Calculated properties

Calculations on BST50(100) [I4mm] [perovskite (110)] with a potassium selenide (110) [Fm-3m] overlayer with r2SCAN+rVV10 with HSE06 band edges yield a valence band offset ΔEv (positive if lower in BaSrTi2O6) of 1.41 eV and a conduction band offset ΔEc (positive if lower in BaSrTi2O6) of 1.07 eV. With r2SCAN+rVV10 with dielectric-dependent hybrid r2SCAN band edges, we obtain for copper gallium diselenide (110) [I-42d] with a magnesium silicon arsenide (110) [I-42d] overlayer (remark: this method missed its lab check) a valence band offset ΔEv (positive if lower in CuGaSe2) of -0.34 eV and a conduction band offset ΔEc (positive if lower in CuGaSe2) of 0.31 eV. Calculations on strontium sulfide (100) [Fm-3m] with a SiC2N4(100) [Pn-3m] overlayer with r2SCAN+rVV10 with HSE06 band edges yield a valence band offset ΔEv (positive if lower in SrS) of -1.24 eV and a conduction band offset ΔEc (positive if lower in SrS) of 0.90 eV. Calculations on zirconia(001) [P42/nmc] with a hafnium oxide (100) [Pca21] overlayer with r2SCAN+rVV10 with HSE06 band edges yield a valence band offset ΔEv (positive if lower in ZrO2) of 0.25 eV and a conduction band offset ΔEc (positive if lower in ZrO2) of 0.59 eV. When the interface of SrTiO3 with LaAlO3 is measured, the valence band offset is 0.35 eV (SrTiO3's edge is the higher, LaAlO3 film grown by molecular beam epitaxy on SrTiO3, core-level photoemission). With r2SCAN+rVV10 with HSE06 band edges, we obtain for strontium titanate (110) [Pm-3m] with a lanthanum aluminate (110) [Pm-3m] overlayer a valence band offset ΔEv (positive if lower in SrTiO3) of -0.13 eV and a conduction band offset ΔEc (positive if lower in SrTiO3) of 1.40 eV. With r2SCAN+rVV10 with HSE06 band edges, we obtain for yttrium scandate (001) [Pnma] with a potassium peroxide (110) [Cmce] overlayer a valence band offset ΔEv (positive if lower in YScO3) of 0.22 eV and a conduction band offset ΔEc (positive if lower in YScO3) of -1.84 eV. With r2SCAN+rVV10 with HSE06 band edges, we obtain for bismuth trifluoride (101) [Pnma] with a Ba2PCl(01-12) [R-3m] overlayer, lattice match 2 a valence band offset ΔEv (positive if lower in BiF3) of 5.66 eV. With r2SCAN+rVV10 with HSE06 band edges, we obtain for CuScS2(11-20) [P3m1] with a barium zincate (10-10) [P3121] overlayer a valence band offset ΔEv (positive if lower in CuScS2) of -1.57 eV and a conduction band offset ΔEc (positive if lower in CuScS2) of 0.56 eV. Calculations on dicalcium germanide (100) [Pnma] with an yttrium oxyfluoride (0001) [R-3m] overlayer with r2SCAN+rVV10 with HSE06 band edges yield a valence band offset ΔEv (positive if lower in Ca2Ge) of -5.96 eV and a conduction band offset ΔEc (positive if lower in Ca2Ge) of 0.00 eV. With r2SCAN+rVV10 with HSE06 band edges, we obtain for tin dioxide (100) [P42/mnm] with a RbLaSe2(11-20) [R-3m] overlayer a valence band offset ΔEv (positive if lower in SnO2) of 2.21 eV and a conduction band offset ΔEc (positive if lower in SnO2) of 2.23 eV. With r2SCAN+rVV10 with HSE06 band edges, we obtain for lutetium nitride (100) [Fm-3m] with a magnesium oxide (100) [Fm-3m] overlayer a valence band offset ΔEv (positive if lower in LuN) of -2.78 eV and a conduction band offset ΔEc (positive if lower in LuN) of 2.85 eV. Calculations on calcium sulfide (100) [Fm-3m] with a lithium orthoniobate (100) [I-43m] overlayer with r2SCAN+rVV10 with HSE06 band edges yield a valence band offset ΔEv (positive if lower in CaS) of -2.05 eV and a conduction band offset ΔEc (positive if lower in CaS) of 0.04 eV.